* tetragonal Sr2Ag4In3Ga (space group #115): r2SCAN meta-GGA energy above the convex hull 63 meV per atom, cohesive energy 2.82 eV/atom, N(E_F) 0.50 per eV per atom, γ_band 11.7 mJ/(mol K²), theoretical density 6.90 g/cm3
* YV2Ir2 (space group I4/mmm): r2SCAN meta-GGA energy above the convex hull 89 meV per atom, cohesive energy 6.21 eV/atom, N(E_F) 0.50 per eV per atom, γ_band 5.95 mJ/(mol K²), theoretical density 10.62 g/cm3, formation energy per atom including spin-orbit coupling -0.668 eV/atom